monoclinic Sc3IrSi3 (C2/m) by r²SCAN → enthalpy of formation -1.0 eV atom⁻¹
cubic SrZr3O4F6 (Fm-3m), temperature: 600 K by r²SCAN → lattice thermal conductivity 1.9 W/m·K, κL (isotopically pure) 1.9 W/m·K, polycrystalline lattice thermal conductivity (100 nm grain size) 1.7 W/m·K, lattice component of thermal diffusivity 0.56 mm²/s, isochoric heat capacity per unit volume 3.34 MJ/(m³ K), heat-capacity-weighted anharmonic phonon linewidth as a percentage of frequency 4.8
triclinic RbLi2InBr5Cl (P1), under an applied pressure of 2 GPa by HSE → calculated energy band gap 4.3 eV
hexagonal Zr2V3Ir (P63/mmc) by r²SCAN → rigidity modulus 64.6 GPa, Young's modulus (Y) 174 GPa, negative ratio of transverse to axial strain 0.34, ρ 8.85 g/cc, bulk modulus 185 GPa, universal anisotropy index A^U 0.12
orthorhombic La3Bi2Te (Immm) by r²SCAN → enthalpy of formation -1.5 eV atom⁻¹
modified spinel dimagnesium silicate by r²SCAN → maximum directional lattice thermal conductivity at 300 K from the Boltzmann transport equation with r2SCAN 24.45 W/m·K
orthorhombic TlMnHfS3 (Cmcm) by r²SCAN → N_6s(EF) of Tl in states/(eV·Tl atom) 0.008, N_6p(EF) of Tl in states/(eV·Tl atom) 0.16, N_3d(EF) of Mn in states/(eV·Mn atom) 0.42, N_5d(EF) of Hf in states/(eV·Hf atom) 0.72, N_3p(EF) of S in states/(eV·S atom) 0.050
tetragonal BPO4(100)/tetragonal BaAl2Te4(100) interface by r²SCAN+rVV10 → work of separation (WoS) 0.174 J/m2, shortest interatomic distance across the interface 3.06 Å, interface dipole potential step ΔV -0.534 eV
Ba2Al4Si3Ge (P-4m2) by HSE (remark: without LO-TO splitting) → highest Γ-point phonon frequency 343 1/cm
HfTiCl6 (Fm-3m) by LDA → DOS near EF (about ±0.2 eV) 0.657 states/eV per atom, degree of spin polarisation around EF 73.63 %, highest spin moment of any atom 1.216 μB
cadmium(II) telluride (CdTe), Ag atom occupying a Cd lattice site next to an As atom occupying a Te lattice site by HSE → binding energy of the complex (EF = Ev + Eg/2, positive means attraction) -0.33 eV, binding energy of the complex (n-type limit, EF = Ec, positive means attraction) -0.56 eV
monoclinic C31H19N3 (Cc), -1.5% equibiaxial strain in (001) by r²SCAN+D3(BJ) → effective mass of electrons 7.15 m_0